Computed values

## LiCuAl2S4 (space group I-4)
r2SCAN shifted to the HSE06 gap results
long-wavelength index of refraction: 2.19
ε_∞: 4.78
refractive index at 589 nm: 2.26
birefringence in the long-wavelength limit: 0.021
optical birefringence at 589 nm: 0.025
V_d: 21

## Sr2H3F (space group #26)
r2SCAN shifted to the HSE06 gap results
long-wavelength index of refraction: 1.78
ε_∞: 3.16
refractive index at 589 nm: 1.82
birefringence in the long-wavelength limit: 0.019
optical birefringence at 589 nm: 0.023
V_d: 28

## Mg14CoFeO16 (space group #123)
r2SCAN+U shifted to the HSE06 gap results
long-wavelength index of refraction: 1.75
ε_∞: 3.05
refractive index at 589 nm: 1.77
birefringence in the long-wavelength limit: 0.015
optical birefringence at 589 nm: 0.018
V_d: 53

## AgMgGe2O6 (space group #15)
r2SCAN shifted to the HSE06 gap results
long-wavelength index of refraction: 2.04
ε_∞: 4.17
refractive index at 589 nm: 2.19
birefringence in the long-wavelength limit: 0.332
optical birefringence at 589 nm: 0.652
absorption threshold for vertical transitions at α = 1 μm⁻¹: 1.97 eV

## RbICl6 (space group #15)
r2SCAN shifted to the HSE06 gap+SOC results
long-wavelength index of refraction: 2.27
ε_∞: 5.16
refractive index at 589 nm: 2.55
birefringence in the long-wavelength limit: 0.045
optical birefringence at 589 nm: 0.077
absorption threshold for vertical transitions at α = 1 μm⁻¹: 2.73 eV

## Cu2InCrO4 (space group #164)
r2SCAN+U shifted to the HSE06 gap results
long-wavelength index of refraction: 2.22
ε_∞: 4.91
refractive index at 589 nm: 2.31
birefringence in the long-wavelength limit: 0.171
optical birefringence at 589 nm: 0.214
absorption threshold for vertical transitions at α = 1 μm⁻¹: 3.70 eV

## RbCeNiF6 (space group #163)
r2SCAN+U shifted to the HSE06 gap results
long-wavelength index of refraction: 1.42
ε_∞: 2.02
refractive index at 589 nm: 1.43
birefringence in the long-wavelength limit: 0.028
optical birefringence at 589 nm: 0.029
V_d: 84

## Ba2PtSe (space group R-3m)
r2SCAN+rVV10 shifted to the HSE06 gap results
long-wavelength index of refraction: 2.72
ε_∞: 7.41
refractive index at 589 nm: 3.32
birefringence in the long-wavelength limit: 0.050
optical birefringence at 589 nm: 0.208
absorption threshold for vertical transitions at α = 1 μm⁻¹: 2.14 eV

## Cs5BrCl4 (space group I4/m)
r2SCAN+rVV10 shifted to the HSE06 gap results
long-wavelength index of refraction: 1.59
ε_∞: 2.52
refractive index at 589 nm: 1.61
birefringence in the long-wavelength limit: 0.000
optical birefringence at 589 nm: 0.000
V_d: 45

## Sr3O(OH)4 (space group #164)
r2SCAN+rVV10 shifted to the HSE06 gap results
long-wavelength index of refraction: 1.62
ε_∞: 2.63
refractive index at 589 nm: 1.64
birefringence in the long-wavelength limit: 0.017
optical birefringence at 589 nm: 0.022
V_d: 47

## CaMn2O6 (space group #12)
r2SCAN+U shifted to the HSE06 gap results
long-wavelength index of refraction: 2.57
ε_∞: 6.58
refractive index at 589 nm: 3.68
birefringence in the long-wavelength limit: 0.595
optical birefringence at 589 nm: 3.016
absorption threshold for vertical transitions at α = 1 μm⁻¹: 1.88 eV

## zirconium(IV) sulfide (space group #12)
r2SCAN shifted to the HSE06 gap results
long-wavelength index of refraction: 2.97
ε_∞: 8.82
refractive index at 589 nm: 3.72
birefringence in the long-wavelength limit: 0.269
optical birefringence at 589 nm: 0.397
absorption threshold for vertical transitions at α = 1 μm⁻¹: 2.01 eV
expt.: ZrS2 (P-3m1): refractive index = 3.14 (at 589 nm, middle principal value), electronic permittivity = 9.23 (in the basal plane, infrared reflectivity)

## In4Sn3O12 (space group #2)
r2SCAN shifted to the HSE06 gap results
long-wavelength index of refraction: 2.01
ε_∞: 4.02
refractive index at 589 nm: 2.06
birefringence in the long-wavelength limit: 0.007
optical birefringence at 589 nm: 0.006
V_d: 21

## Ba2SiS4 (space group Pnma)
r2SCAN+rVV10 shifted to the HSE06 gap results
long-wavelength index of refraction: 2.21
ε_∞: 4.89
refractive index at 589 nm: 2.29
birefringence in the long-wavelength limit: 0.045
optical birefringence at 589 nm: 0.048
V_d: 21

## CeS3 (space group Cmcm)
r2SCAN+rVV10 shifted to the HSE06 gap results
long-wavelength index of refraction: 2.80
ε_∞: 7.84
refractive index at 589 nm: 3.26
birefringence in the long-wavelength limit: 0.191
optical birefringence at 589 nm: 1.074
absorption threshold for vertical transitions at α = 1 μm⁻¹: 1.58 eV

## NaAgMnBr6 (space group #149)
r2SCAN+U+rVV10 shifted to the HSE06 gap results
long-wavelength index of refraction: 3.20
ε_∞: 10.2
refractive index at 589 nm: 2.11
birefringence in the long-wavelength limit: 0.564
optical birefringence at 589 nm: 0.151
absorption threshold for vertical transitions at α = 1 μm⁻¹: 0.73 eV

## Cs3Pr2ErTe6 (space group #12)
r2SCAN+rVV10 shifted to the HSE06 gap results
long-wavelength index of refraction: 2.47
ε_∞: 6.12
refractive index at 589 nm: 2.79
birefringence in the long-wavelength limit: 0.129
optical birefringence at 589 nm: 0.253
absorption threshold for vertical transitions at α = 1 μm⁻¹: 2.63 eV

## Rb2LiTiSb2 (space group #72)
r2SCAN+rVV10 shifted to the HSE06 gap results
long-wavelength index of refraction: 2.64
ε_∞: 6.95
refractive index at 589 nm: 3.27
birefringence in the long-wavelength limit: 0.444
optical birefringence at 589 nm: 1.017
absorption threshold for vertical transitions at α = 1 μm⁻¹: 1.46 eV

## Ra2BiScO6 (space group #225)
r2SCAN shifted to the HSE06 gap results
long-wavelength index of refraction: 2.11
ε_∞: 4.44
refractive index at 589 nm: 2.18
V_d: 20
absorption threshold for vertical transitions at α = 1 μm⁻¹: 3.42 eV
calculated absorption threshold measured from the band-gap energy: 0.27 eV

## CeMgTcN3 (space group #11)
r2SCAN shifted to the HSE06 gap results
long-wavelength index of refraction: 4.49
ε_∞: 20.1
refractive index at 589 nm: 3.91
birefringence in the long-wavelength limit: 1.458
optical birefringence at 589 nm: 1.093
absorption threshold for vertical transitions at α = 1 μm⁻¹: 0.99 eV

## LiYCoF6 (space group P42nm)
r2SCAN+U shifted to the HSE06 gap results
long-wavelength index of refraction: 1.48
ε_∞: 2.18
refractive index at 589 nm: 1.49
birefringence in the long-wavelength limit: 0.026
optical birefringence at 589 nm: 0.027
V_d: 85

## Ba3AlO4F (space group #62)
r2SCAN shifted to the HSE06 gap results
long-wavelength index of refraction: 1.81
ε_∞: 3.26
refractive index at 589 nm: 1.83
birefringence in the long-wavelength limit: 0.021
optical birefringence at 589 nm: 0.022
V_d: 47

## Na3LaU2Se6 (space group C2/m)
r2SCAN+rVV10 shifted to the HSE06 gap results
long-wavelength index of refraction: 2.91
ε_∞: 8.49
refractive index at 589 nm: 2.01
birefringence in the long-wavelength limit: 0.816
optical birefringence at 589 nm: 0.529
absorption threshold for vertical transitions at α = 1 μm⁻¹: 0.91 eV

## MoAt3 (space group P63/mcm)
r2SCAN+rVV10 shifted to the HSE06 gap results
long-wavelength index of refraction: 2.71
ε_∞: 7.36
refractive index at 589 nm: 3.34
birefringence in the long-wavelength limit: 0.242
optical birefringence at 589 nm: 0.532
absorption threshold for vertical transitions at α = 1 μm⁻¹: 2.18 eV